Computed values

compound & space group & system & theory & remark & Seebeck coefficient at 900 K and a carrier concentration of 1e+18 cm⁻³ [μV K⁻¹] & Seebeck coefficient at 900 K and a carrier concentration of 1e+19 cm⁻³ [μV K⁻¹] & Seebeck coefficient at 900 K and a carrier concentration of 1e+20 cm⁻³ [μV K⁻¹] & Seebeck coefficient at 900 K and a carrier concentration of 1e+21 cm⁻³ [μV K⁻¹] \\
\hline
Ag2InAlSe4 & I-4, no. 82 & p-type conduction & r²SCAN + SOC & The undoped crystal's own electrons and holes change the coefficient by 10 μV/K or more up to 10¹⁸ per cm³ at 900 K, and the second set's often at heavier doping and lower temperature too. Those values hang on the gap, and on giving electrons and holes the same relaxation time. r2SCAN usually makes a gap too narrow. HSE06 gives these bands a gap of 1.57 eV & 672 & 557 & 362 & 179 \\